GGA-PBEsol predicts that Mo3Si4 (space group I4/mmm) has a unit cell volume (Z = 2) of 190.2 Å³.
r2SCAN+rVV10 predicts that SrMgCu2Zn2 (space group #164) has a volume of the conventional unit cell of 114.4 Å³ and a number of formula units Z of 1.